First-principles data

We ran r²SCAN on CuLuPbS3 [Cmcm] and found that its EFG V_zz (Cu) is 1.51 ×10²¹ V/m², its asymmetry parameter of the electric field gradient at Cu is 0.86, its Cu NQCC (absolute value) is 8.05 MHz and its highest-frequency Cu NQR line is 4.49 MHz.

When Al8AgY2 [P4/mmm] is calculated with r²SCAN, the EFG V_zz (Y) is -0.04 ×10²¹ V/m², the asymmetry parameter of the electric field gradient at Y is 0.00, the EFG V_zz (Ag) is 1.68 ×10²¹ V/m² and the asymmetry parameter of the electric field gradient at Ag is 0.00.

We ran r²SCAN on Cu2Ni9Fe [P4/mmm] and found that its EFG V_zz (Fe) is -0.45 ×10²¹ V/m², its asymmetry parameter of the electric field gradient at Fe is 0.00, its EFG V_zz (Cu) is 0.27 ×10²¹ V/m², its asymmetry parameter of the electric field gradient at Cu is 0.00, its Cu NQCC (absolute value) is 1.42 MHz and its highest-frequency Cu NQR line is 0.712 MHz.

When V2Te2O9 [Fdd2] is calculated with r²SCAN, the EFG V_zz (V) is -1.67 ×10²¹ V/m², the asymmetry parameter of the electric field gradient at V is 0.36, the V NQCC (absolute value) is 2.10 MHz, the highest-frequency V NQR line is 0.445 MHz, the EFG V_zz (Te) is -48.7 ×10²¹ V/m² and the asymmetry parameter of the electric field gradient at Te is 0.29.